We ran r2SCAN on Cu1 La1 Rh1 in P6̄m2, no. 187 and found that its 400–700 nm absorption cross section per volume of a sphere in water in the small-particle limit is 13 μm²/μm³ and its 700–1350 nm absorption cross section per volume of a sphere in water in the small-particle limit is 4.2 μm²/μm³.